[MVS] rhombohedral Hf₂C(112̄0) [R3̄m], film thickness 8.2 Å: electron work function = 3.35 eV
[DFT (r2SCAN)] tetragonal pentatantalum trisilicide(112), Ta termination above 4 Si: electron work function = 4.45 eV
[DFT (PBEsol)] LaPd2Sn2 [C2/m], (010) surface, 6.8 Å film: electron work function = 4.07 eV
[HSE03] tetragonal TaW₆(100) [I4/mmm], film thickness 4.8 Å: electron work function = 4.10 eV
[r2SCAN+rVV10] monoclinic Fe₂IrRh₆(001) [C2/m], film thickness 6.4 Å: electron work function = 5.02 eV
[r2SCAN+rVV10] monoclinic Nb₂PdS₆(401̄) [C2/m], S termination above S, Nb, S and Pd: electron work function = 5.85 eV
[DFT (r2SCAN)] tetragonal Sc₂MoSi₂(100) [P4/mbm], film thickness 10.0 Å: electron work function = 3.70 eV
[DFT (r2SCAN)] orthorhombic CrCoP(001) [Pnma], Cr termination above P, Co, Co and P: electron work function = 4.31 eV